DFT results

tetragonal HfTi2Pd4Sb4 in I-42m by r2SCAN => bulk/shear modulus ratio 2.78, longitudinal wave velocity 4.55 km s⁻¹, vt 2.24 km s⁻¹, vm 2.52 km s⁻¹, θ_Debye 269 K, theoretical minimum κL 0.65 W/(m K)
V2WO7 in P21/c by r²SCAN+U (remark: the magnetic order is undecided) => magnetization M 0.0 μB per atom
orthorhombic Ag3Sb in Pmmn by r2SCAN => main component Vzz of the EFG tensor at Sb 2.73 ×10²¹ V/m², asymmetry parameter of the electric field gradient at Sb 0.05, Sb quadrupolar coupling magnitude 35.9 MHz, frequency of the uppermost Sb NQR line 10.8 MHz
Zr2Pd3Ga4 in Cmce by r2SCAN => cell volume per atom 17 Å³ per atom
orthorhombic V2WRh5 in Pbam by r2SCAN => density of states at the Fermi energy 0.66 per eV per atom
PbS (100)/Li3NbO4 (100) by r²SCAN+rVV10 => work of separation 0.49 J m-2, shortest nearest-neighbor distance across the interface 2.72 angstrom, interfacial dipole -0.22 eV
Ti2PbC in P63/mmc by r2SCAN => unscreened Drude plasma frequency ħω_p 4.48 eV, smallest principal value of unscreened ħω_p 2.67 eV, first (lowest) plasmon energy 15.91 eV, opaque-surface solar absorptance α_sol 46 %, visible light transmittance of a 10 nm film 27 %, bandwidth of hyperbolic dispersion 0.00 eV
cubic TaW3 in Fm-3m by r2SCAN => calculated band gap including spin-orbit coupling 0.00 eV
tetragonal Zr4SnSi in P4/mcc by r2SCAN => DOS at EF with SOC 0.45 per eV per atom
monoclinic Co3RhTe8 in C2/m by r²SCAN+rVV10 => mean atoms-in-molecules (AIM) charge on Co 0.10 e, mean atoms-in-molecules (AIM) charge on Rh -0.26 e, mean atoms-in-molecules (AIM) charge on Te 0.00 e
beta-lead tellurite, F-for-O substitution by the study of a defect in HSE06 (with r²SCAN+rVV10's lattice and size correction) => acceptor transition level of the defect above the valence band maximum (HSE06) 2.13 eV, HSE06 energy separation between the deepest defect level and the nearest band edge 1.67 eV, HSE06 dopant donor ionization energy EC − ED 1.67 eV
monoclinic Lu3ZrN4 in C2/m by r2SCAN => cell volume per atom 13 Å³ per atom
orthorhombic Au4Sn3Bi in Cmmm by r2SCAN (remark: metallic, and in good metals electrons carry most of the heat) => bulk/shear modulus ratio 5.92, longitudinal wave velocity 2.89 km s⁻¹, vt 1.07 km s⁻¹, vm 1.22 km s⁻¹, θ_Debye 126 K, theoretical minimum κL 0.34 W/(m K)
LaSnF7 in P21/c, at 300 K by r2SCAN => a-axis lattice thermal conductivity 1.6 W/(m K), b-axis lattice thermal conductivity 1.8 W/(m K), lattice thermal conductivity along [001] 1.8 W/(m K)
tetragonal CaAu4In2 in I4/mmm, -3% biaxial strain in the (100) plane by r2SCAN (remark: doubtful) => longest Au–neighbour distance in the first coordination sphere 3.040 angstrom
monoclinic BaCuSiTe3 in Pc by HSE06 => calculated min. direct gap 2.27 eV